## Rh<sub>6</sub>CuIn<sub>5</sub> in #65
r2SCAN results
resistivity times mean free path along worst axis: 24.0 ×10⁻¹⁶ Ω m²

## Ni<sub>2</sub>HfGe in #63
r2SCAN results
absorption of a small sphere in water (400 to 700 nm): 14 μm²/μm³
absorption of a small sphere in water (700 to 1350 nm): 4.4 μm²/μm³

## Y<sub>3</sub>Cu<sub>4</sub>Ag<sub>2</sub> in #12
r2SCAN results
wavelength (dip in reflectance): 440 nm
reflectance (dip in reflectance): 40 %

## Au3Cu in I4/mmm
LAK results
density of states within about 0.2 eV of the Fermi level: 0.258 states/eV per atom
mean Fermi velocity: 12.30 10⁵ m/s